First-principles data

We ran r2SCAN+U on ZnCrSi4O10 [P4/ncc] and found that its unit cell volume (Z = 4) is 770.6 Å³. When Co3ZrO5 [Pc] is calculated with r2SCAN+U+rVV10, the unit cell volume is 833.8 Å³ and the number of atoms in the cell is 72. We ran r2SCAN+rVV10 on rhombohedral BiTlS₂ [R3̄m] and found that its unit cell volume (hexagonal axes, 12 atoms) is 321.6 Å³. When hexagonal CoTe [P6₃/mmc] is calculated with r2SCAN+rVV10, the unit cell volume is 73.32 Å³, the number of formula units Z is 2 and the volume per atom is 18.33 Å³. When rhombohedral TiZnY₂O₆ [R3] is calculated with r²SCAN, the unit cell volume (hexagonal axes) is 358.5 Å³, the number of formula units Z is 3 and the volume per atom is 11.95 Å³. We ran GGA-PBEsol on triclinic Ga₂AsPSe₆Te₂ [P1] and found that its unit cell volume is 323.3 Å³, its number of formula units Z is 1 and its volume per atom is 26.94 Å³. We ran PET-OMat-S (machine-learned potential) on monoclinic Ni₄Au₅ [C2/m] and found that its unit cell volume (Z = 2) is 265.7 Å³ and its volume per atom is 14.76 Å³. We ran r²SCAN on CaCu5-type Cu₅Gd and found that its unit cell volume (Z = 1) is 88.08 Å³. When cubic FeMn₂Ge [F4̄3m] is calculated with r²SCAN, the unit cell volume is 201.9 Å³ and the number of formula units Z is 4. When Li8Fe3N6 [P-4m2] is calculated with r²SCAN, the unit cell volume (17 atoms) is 154.5 Å³ and the volume per atom is 9.090 Å³. We ran DFT-LDA on tetragonal InCu₂BSe₄ [I4̄] and found that its unit cell volume is 312.1 Å³, its number of formula units Z is 2 and its volume per atom is 19.51 Å³. We ran HSE on rhombohedral InScO [R3̄m] and found that its unit cell volume (hexagonal axes) is 317.5 Å³ and its number of formula units Z is 6. We ran r²SCAN on Nb5W [Cmmm] and found that its unit cell volume (12 atoms) is 211.2 Å³ and its volume per atom is 17.60 Å³. When monoclinic MnNiP₂O₇ [C2] is calculated with r2SCAN+U, the unit cell volume (22 atoms) is 240.9 Å³. When cubic RhKRb₂F₆ [Fm3̄m] is calculated with r²SCAN, the unit cell volume (40 atoms) is 705.8 Å³. We ran r2SCAN+rVV10 on triclinic AuCu₄PO₄ [P1̄] and found that its unit cell volume (Z = 8) is 936.8 Å³. We ran DFT-LDA on anatase HfO₂ and found that its unit cell volume (Z = 4) is 161.8 Å³. When tetragonal PdTa₂ [P4/nmm] is calculated with EAM (force field), the unit cell volume (6 atoms) is 104.6 Å³ and the volume per atom is 17.44 Å³. We ran GGA-PBE on cubic Co₃U₃Sb₄ [I4̄3d] and found that its unit cell volume (40 atoms) is 805.2 Å³. When tetragonal ordered Zr₀.₅Ti₀.₅GeSe [P4mm] is calculated with PET-MAD-S 1.6 (machine-learned potential), the unit cell volume (6 atoms) is 109.4 Å³ and the volume per atom is 18.24 Å³. When rhombohedral Tl₂O [R3̄m] is calculated with HSE06+D3, the unit cell volume (hexagonal axes, Z = 6) is 391.5 Å³. We ran r2SCAN+rVV10 on NiGeOS [P4/nmm] and found that its unit cell volume is 136.9 Å³ and its number of atoms in the cell is 8. We ran HSE on monoclinic Hg₆S₅Se [C2/m] and found that its unit cell volume (24 atoms) is 512.3 Å³. We ran r2SCAN+U on monoclinic V₂FeO₆ [C2/c] and found that its unit cell volume is 1002 Å³ and its number of formula units Z is 8.